First-principles data

Within HSE, Sb_Si in α-quartz SiO₂ is found to have a zero-phonon line for hole capture in charge state -1 of 4.13 eV, a Franck–Condon shift for hole capture at charge -1 of 1.57 eV, a mean energy of the phonons coupled to hole capture by a centre of charge -1 of 68 meV, a classical hole capture barrier (q = -1) of 1.04 eV, an emission peak energy for radiative hole capture in charge state -1 of 2.56 eV and an emission linewidth at 300 K for hole capture by the -1 charge state of 0.83 eV.
Within r²SCAN, La₂IrCu (P2₁/m, No. 11) is found to have a (ρλ)_max (worst transport axis) of 20.2 ×10⁻¹⁶ Ω m².